Simulation summary

## Sr2AuGaP (strontium gold gallium phosphide) (P21/m)
r2SCAN+rVV10 results
⟨ε2^inter⟩ (800–2500 nm): 11

## intermetallic PtAg3 (P4/mmm)
DFT (r2SCAN) results
⟨ε2^inter⟩ (800–2500 nm): 22

## Pt9ZnSb2 (P4/mmm)
DFT (r2SCAN) results
⟨ε2^inter⟩ (800–2500 nm): 24

## Ti4AlSi7 (titanium aluminum silicide) (I-4m2)
DFT (r2SCAN) results
⟨ε2^inter⟩ (800–2500 nm): 31